Computed values

According to PET-MAD, anharmonic (SCPH), on a structure that the potential relaxed and DFT didn't, CsMgAlF6 (space group Imma) (temperature: 300) has a lowest static frequency in the superlattice at 300 K by SCPH in a learned potential of 35 cm⁻¹, a static frequency of the softest mode that doubles the cell at 300 K by SCPH in a learned potential of 35 cm⁻¹, a static frequency of the lowest optical mode at Γ, if it's polar, at 300 K by SCPH in a learned potential of 61 cm⁻¹, an anharmonicity σ at 300 K by SCPH in a learned potential of 0.24, a vibrational free energy at 300 K by SCPH in a learned potential of 21.4 meV per atom and a temperature from which it is stable by SCPH in a learned potential of 0.0 K.
At the PET-OMat, anharmonic (SCPH), on a structure that the potential relaxed and DFT didn't level, Ba$_{4}$Cu$_{3}$Si$_{20}$ (space group Pm$\bar{3}$n, cubic) (temperature: 300) shows a lowest static frequency in the superlattice at 300 K by SCPH in a learned potential of 46 cm⁻¹, a static frequency of the softest mode that doubles the cell at 300 K by SCPH in a learned potential of 46 cm⁻¹, an anharmonicity σ, with zero-point motion, at 300 K by SCPH in a learned potential of 0.23, a vibrational free energy at 300 K by SCPH in a learned potential of 0.0 meV per atom and an anharmonicity σ, without zero-point motion, at 300 K by SCPH in a learned potential of 0.22.
At the PET-MAD, anharmonic (SCPH), on a structure that the potential relaxed and DFT didn't level, CaCuInP$_{2}$ (space group P3m1, trigonal) (temperature: 300) shows a lowest static frequency in the superlattice at 300 K by SCPH in a learned potential of 23 cm⁻¹, a static frequency of the softest mode that doubles the cell at 300 K by SCPH in a learned potential of 35 cm⁻¹, a static frequency of the lowest optical mode at Γ, if it's polar, at 300 K by SCPH in a learned potential of 65 cm⁻¹, an anharmonicity σ at 300 K by SCPH in a learned potential of 0.23, a vibrational free energy at 300 K by SCPH in a learned potential of -14.7 meV per atom and a temperature from which it is stable by SCPH in a learned potential of 0.0 K.
According to PET-OMAD, anharmonic (SCPH), on a structure that the potential relaxed and DFT didn't, BaPdH$_{3}$ (space group Pm$\bar{3}$m, cubic) (temperature: 300) has a lowest static frequency in the superlattice at 300 K by SCPH in a learned potential of -152 cm⁻¹, a static frequency of the softest mode that doubles the cell at 300 K by SCPH in a learned potential of -152 cm⁻¹, an anharmonicity σ, with zero-point motion, at 300 K by SCPH in a learned potential of 0.58 and an anharmonicity σ, without zero-point motion, at 300 K by SCPH in a learned potential of 0.44.
According to PET-MAD, anharmonic (SCPH), on a structure that the potential relaxed and DFT didn't, CsAlSiO$_{4}$ (space group F$\bar{4}$3m, cubic) (temperature: 300) has a lowest static frequency in the superlattice at 300 K by SCPH in a learned potential of 60 cm⁻¹, a static frequency of the softest mode that doubles the cell at 300 K by SCPH in a learned potential of 60 cm⁻¹, an anharmonicity σ at 300 K by SCPH in a learned potential of 0.19, a vibrational free energy at 300 K by SCPH in a learned potential of 51.6 meV per atom and a temperature from which it is stable by SCPH in a learned potential of 0.0 K.
At the PET-MAD, anharmonic (SCPH), on a structure that the potential relaxed and DFT didn't level, GaAlSnSb$_{2}$ (space group Pnma, orthorhombic) (temperature: 300) shows a lowest static frequency in the superlattice at 300 K by SCPH in a learned potential of 14 cm⁻¹, a static frequency of the softest mode that doubles the cell at 300 K by SCPH in a learned potential of 14 cm⁻¹, an anharmonicity σ, with zero-point motion, at 300 K by SCPH in a learned potential of 0.19, a vibrational free energy at 300 K by SCPH in a learned potential of -33.7 meV per atom and a temperature from which it is stable by SCPH in a learned potential of 0.0 K.
At the PET-OMAD, anharmonic (SCPH), on a structure that the potential relaxed and DFT didn't level, LiBeAs (space group P4/nmm, tetragonal) (temperature: 300) shows a lowest static frequency in the superlattice at 300 K by SCPH in a learned potential of 56 cm⁻¹, a static frequency of the softest mode that doubles the cell at 300 K by SCPH in a learned potential of 56 cm⁻¹, an anharmonicity σ at 300 K by SCPH in a learned potential of 0.26, a vibrational free energy at 300 K by SCPH in a learned potential of 20.4 meV per atom and a temperature from which it is stable by SCPH in a learned potential of 0.0 K.